DFT results

compound	space group	functional	result
Au7Ag5	C2/m	r²SCAN	unscreened intraband plasma energy 7.56 eV; smallest eigenvalue of the unscreened plasma frequency tensor 7.43 eV; LSPR quality factor −ε′/ε″ (λ = 633 nm) 6.2; solar absorptance αs (opaque) 17 %; luminous transmittance of a 10 nm thick film 64 %; spectral width of the indefinite-permittivity range 0.00 eV
Cu4Mg3Ge4	Immm	r²SCAN	unscreened intraband plasma energy 5.13 eV; smallest eigenvalue of the unscreened plasma frequency tensor 4.12 eV; lowest plasmon energy 15.73 eV; solar absorptance αs (opaque) 40 %; luminous transmittance of a 10 nm thick film 26 %; spectral width of the indefinite-permittivity range 0.00 eV
Al3FeHf2	R-3m	r²SCAN	unscreened intraband plasma energy 3.92 eV; smallest eigenvalue of the unscreened plasma frequency tensor 3.55 eV; lowest plasmon energy 18.04 eV; solar absorptance αs (opaque) 44 %; luminous transmittance of a 10 nm thick film 26 %; spectral width of the indefinite-permittivity range 0.00 eV
Cd2PtBa	Cmcm	r²SCAN	unscreened intraband plasma energy 3.92 eV; smallest eigenvalue of the unscreened plasma frequency tensor 2.98 eV; lowest plasmon energy 8.44 eV; LSPR quality factor −ε′/ε″ (λ = 633 nm) 0.17; solar absorptance αs (opaque) 43 %; luminous transmittance of a 10 nm thick film 32 %